Simulation summary

With DFT (PBEsol), we obtain for Li₃NaCl₂I₂ (C2) a unit cell volume of 440.7 Å³, a number of formula units Z of 2 and a volume per atom of 27.54 Å³.
Calculations on Tm2CdS4 (Fd-3m) with r2SCANh yield a cell volume (Z = 8) of 1368 Å³.
With PET-OMat-S (machine-learned potential), we obtain for chalcopyrite zinc tin diarsenide a conventional cell volume (16 atoms) of 421.4 Å³.
With MACE-MPA-0 (machine-learned potential), we obtain for intermetallic NiAu₂ (I4/mmm) a conventional cell volume (Z = 2) of 94.17 Å³.
With r2SCAN+rVV10, we obtain for Sc₃Br₇Cl (Cm) a cell volume V of 619.1 Å³ and a number of atoms in the cell of 22.
Calculations on Ga₃InAs₂Sb₂ (Amm2) with PET-OMat-S (machine-learned potential) yield a unit cell volume (16 atoms) of 454.3 Å³ and a volume per atom of 28.40 Å³.
Calculations on intermetallic PtNi (R3̄m) with r2SCAN meta-GGA yield a volume of the conventional unit cell (hexagonal axes) of 80.36 Å³ and a number of atoms in the cell of 6.
With r2SCAN meta-GGA, we obtain for PuBi₂O₄Te (P4/mmm) a unit cell volume (8 atoms) of 141.9 Å³.